Computed values

- pyrochlore scandium disilicate (Fd-3m): r²SCAN+rVV10 density 4.30 g/cm³, energy above competing phases 43 meV/atom, cohesive energy 6.88 eV/atom [experiment: density 4.28 g/cm³ (pyrochlore)]
- CaPb3F8 (Pm-3m): r2SCAN density 6.907 g/cm³, mean distance to the nearest neighbour 2.448 Å, lattice constant a 5.805 Å, mean distance from Ca to its 8 nearest neighbours 2.415 Å, mean distance from Pb to its 8 nearest neighbours 2.548 Å
- Ge5Se31Te64 glass: r²SCAN+rVV10 (remark: a learned potential made the glass) density 5.331 g/cm³, Young's modulus 17.7 GPa, mean coordination 2.29, mean bond length 2.679 Å, formation energy 0.0691 eV/atom
- CsCl-type RhIn (Pm-3m): r2SCAN density 10.99 g/cm³, energy above competing phases -46 meV/atom, cohesive energy 4.44 eV/atom, states at Fermi level 0.64 per eV per atom
- NaSbN2 (Pna21): r2SCAN density 4.59 g/cm³, cohesive energy 3.23 eV/atom
- brannerite-type manganese metavanadate: r2SCAN density 4.18 g/cm³, energy above competing phases -15 meV/atom, cohesive energy 5.75 eV/atom
- Sn2MoSiO6 (R3): r²SCAN+rVV10 density 5.170 g/cm³, mean distance to the nearest neighbour 1.884 Å, lattice constant a 5.005 Å, mean distance from the Mo site to its 6 nearest neighbours 2.012 Å
- MgNiFeRuO6 (R3): r²SCAN+U density 5.43 g/cm³, energy above competing phases 18 meV/atom
- C16H28N2S2Zn (C2): HSE06+D3 density 1.358 g/cm³, mean distance to the nearest neighbour 1.163 Å, lattice constant a 21.75 Å, lattice constant b 6.253 Å, lattice constant c 17.24 Å, β of the conventional cell 127.9 °
- Pb15PtS32 (I4): HSE06 density 6.22 g/cm³, energy above competing phases 70 meV/atom
- YInTe2 (Amm2): PBEsol density 6.886 g/cm³, mean distance to the nearest neighbour 2.977 Å, lattice constant a 4.490 Å, lattice constant b 4.232 Å, lattice constant c 11.65 Å, mean distance from the In site to its 7 nearest neighbours 3.072 Å
- Hg2ZnBeTe4 (I-42m): r2SCAN density 6.81 g/cm³, energy above competing phases 31 meV/atom, cohesive energy 2.23 eV/atom
- GaZrO4 (C2/m): r2SCAN density 5.03 g/cm³, energy above competing phases 110 meV/atom, cohesive energy 5.95 eV/atom
- CaRu2Ga3 (Cmcm): r2SCAN density 6.93 g/cm³
- kesterite-type Cu2ZnGeTe4: r2SCAN density 5.92 g/cm³, energy above competing phases 9 meV/atom, cohesive energy 3.01 eV/atom, states at Fermi level 0.01 per eV per atom [experiment: Cu2ZnGeTe4 (stannite, I-42m): density 6.067 g/cm³ (300 K, X-ray)]
- Zr5TiO3 (P31m): r2SCAN density 6.582 g/cm³, mean distance to the nearest neighbour 2.263 Å, lattice constant a 5.589 Å, lattice constant c 5.148 Å, mean distance from Ti to its 3 nearest neighbours 2.233 Å, mean distance from Zr to its 3 nearest neighbours 2.307 Å
- ScRu4Sn3 (I4/mmm): r2SCAN density 10.29 g/cm³, energy above competing phases -14 meV/atom, cohesive energy 5.25 eV/atom, states at Fermi level 0.18 per eV per atom
- amorphous Si82Al18 oxynitride with 68% N: r²SCAN+rVV10 (remark: a learned potential made the glass) density 2.94 g/cm³
- CaPt3P2F2 (P1): r2SCAN density 9.39 g/cm³, energy above competing phases 384 meV/atom, cohesive energy 5.01 eV/atom, states at Fermi level 0.25 per eV per atom
- SmNaO2 (R-3m): PBEsol density 4.792 g/cm³, mean distance to the nearest neighbour 2.185 Å, lattice constant a 3.567 Å, lattice constant c 19.37 Å, mean distance from the Na site to its 2 nearest neighbours 2.137 Å
- KBeSb (P-6m2): r2SCAN density 3.375 g/cm³, mean distance to the nearest neighbour 2.838 Å, lattice constant a 4.215 Å, lattice constant c 5.432 Å, mean distance from the Sb site to its 3 nearest neighbours 2.434 Å
- Ca2Mg2Ag3AuZn2 (C2): r2SCAN density 6.081 g/cm³, mean distance to the nearest neighbour 2.799 Å, lattice constant a 5.846 Å, lattice constant b 12.51 Å, lattice constant c 5.831 Å, β of the conventional cell 92.44 °
- Na4Zn2SnGeS8 (P1): r²SCAN+rVV10 density 3.10 g/cm³, energy above competing phases 42 meV/atom, cohesive energy 3.47 eV/atom
- HgCdTe2 (P-4m2): r²SCAN+rVV10 density 6.80 g/cm³, energy above competing phases 5 meV/atom, cohesive energy 2.10 eV/atom
- Hf0.73Si0.27O2 glass: r²SCAN+rVV10 (remark: a learned potential made the glass) density 7.466 g/cm³, Young's modulus 118.225 GPa, mean coordination of the cations 5.683, mean bond length 2.012 Å, formation energy -3.489 eV/atom
- NaSrMgGaSe4 (I-4): r2SCAN density 4.13 g/cm³, cohesive energy 3.62 eV/atom
- LiCaZnSiC6 (P-3m1): r2SCAN density 2.92 g/cm³, energy above competing phases 12 meV/atom, cohesive energy 5.72 eV/atom, states at Fermi level 0.17 per eV per atom
- Ge48Se27Te25 glass: r²SCAN+rVV10 (remark: a learned potential made the glass) density 5.16 g/cm³
- Hf0.49Al0.27Ti0.24O1.865 glass: r²SCAN+rVV10 (remark: a learned potential made the glass) density 6.728 g/cm³, Young's modulus 141 GPa, mean coordination of the cations 5.75, mean bond length 2.001 Å, formation energy -3.49 eV/atom
- Ti2Ni3As4 (Pm): r²SCAN+rVV10 density 7.15 g/cm³, energy above competing phases 38 meV/atom, states at Fermi level 0.45 per eV per atom
- Co2GeO5 (C2/c): r²SCAN+U density 6.21 g/cm³, energy above competing phases 104 meV/atom
- KHf2Ta6C4Se8 (P-3m1): r2SCAN density 7.99 g/cm³, energy above competing phases 52 meV/atom, cohesive energy 6.38 eV/atom, states at Fermi level 0.17 per eV per atom